Calculations on mercury zinc molybdenum selenide (Hg24Zn7MoSe32) (C2, #5) with r2SCAN+rVV10 yield a unit cell volume of 3505 Å³, a number of atoms in the cell of 128 and a volume per atom of 27.38 Å³.